Calculated properties

## VFeGaC [P63mc, No. 186]
PBEsol+DMFT results
γ: 32.428 mJ/(mol K²)

## Zr3VCN [Imm2, No. 44], in the unit cell of Ti3VCN
PBEsol+DMFT results
γ: 6.744 mJ/(mol K²)

## PdAu2 [C2/m, No. 12]
PBEsol+DMFT results
γ: 1.962 mJ/(mol K²)

## WV2S5Te [Cm, No. 8]
PBEsol+DMFT results
γ: 32.328 mJ/(mol K²)

## NbTiMoS6 [P3m1]
PBEsol+DMFT results
γ: 7.173 mJ/(mol K²)

## Zn3CuS4 [P-43m], +2% uniaxial strain along [111]
PBEsol+DMFT results
γ: 7.704 mJ/(mol K²)

## Ta3Pd2 [I4/mmm, No. 139], ε_biax = -1% in the (001) plane
PBEsol+DMFT results
γ: 8.615 mJ/(mol K²)

## ZrRuSi [Pnma]
PBEsol+DMFT results
γ: 2.940 mJ/(mol K²)

## TaNbAu [P4/nmm, No. 129]
PBEsol+DMFT results
γ: 5.328 mJ/(mol K²)

## V6CrOs3Ru2 [Immm, No. 71]
PBEsol+DMFT results
γ: 39.52 mJ/(mol K²)

## V3AlN2 [P63/mmc]
PBEsol+DMFT results
γ: 20.202 mJ/(mol K²)

## V2S3 (vanadium(III) sulfide) [R-3c, No. 167]
PBEsol+DMFT results
γ: 6.825 mJ/(mol K²)